Computed values

Hg2PCl2 (space group C2/m) was studied in r²SCAN, where its ΔH_f equals -0.59 eV/atom. Within r2SCAN+U, F₂MgMnO₈P₂V (space group No. 1) is found to have an electron DOS effective mass of 8.3 m0, a CB effective density of states at room temperature of 6e+20 cm^-3, a gap to the next-higher conduction band in the same spin channel of 0.89 eV, a hole effective mass of 9.8 m0, a valence-band density-of-states effective mass of 12 m0 and an effective density of states in the valence band at room temperature of 1e+21 cm^-3. the copper platinum gallium oxide CuPtGaO₄ (space group No. 74) was studied in r²SCAN, where its rms vibrational amplitude of Cu in the a direction at 298 K equals 0.111 Å, its rms vibrational amplitude of Cu in the b direction at 298 K equals 0.098 Å, its rms displacement of Cu along c at 298 K equals 0.104 Å, its rms vibrational amplitude of Pt in the a direction at 298 K equals 0.056 Å, its rms vibrational amplitude of Pt in the b direction at 298 K equals 0.050 Å and its rms displacement of Pt along c at 298 K equals 0.053 Å. Sb₂Sc₂Se₃Te₃ (space group No. 160) (under biaxial strain of -0.5% in the (0001) plane) was studied in LDA, where its calculated minimum direct band gap equals 0.501 eV. Within r2SCAN and r2SCAN+rVV10, the strontium gold tin selenide SrAu₂SnSe₄ (space group No. 23) is found to have a largest linear electro-optic coefficient of 2.89 pm/V, a maximum n³r of 51.9 pm/V and a highest n³r normalized by the relative permittivity in the field direction of 3.98 pm/V. Sc₂Mg₅Zr intermetallic (space group No. 38) was studied in r²SCAN (remark: metallic, and in good metals electrons carry most of the heat), where its bulk/shear modulus ratio equals 1.67, its longitudinal speed of sound equals 5.86 km s⁻¹, its shear wave velocity equals 3.38 km s⁻¹, its average elastic wave velocity v_m equals 3.76 km s⁻¹, its Debye temperature (Θ_D) equals 396 K and its minimum lattice thermal conductivity κ_min equals 0.88 W/m·K. PtAu4 (space group I4/m) (start: PBEsol) was studied in G0W0 from PBEsol, where its G0W0/PBEsol hot-electron lifetime at 2 eV equals 11.6 fs, its PBEsol+G₀W₀ inelastic mean free path (IMFP) of 2 eV electrons equals 15.5 nm, its hole lifetime at 2 eV (G0W0 on PBEsol) equals 5.3 fs, its hole inelastic mean free path at 2 eV (G0W0 on top of PBEsol) equals 1.3 nm and its PBEsol+G₀W₀ inelastic mean free path (IMFP) of 5 eV electrons equals 3.8 nm. Within r²SCAN, CaMgAu intermetallic (space group No. 189) is found to have a 3d-projected local density of states at the Fermi level per eV per calcium atom of 0.53 and a 5d-projected local density of states at the Fermi level per eV per gold atom of 0.041.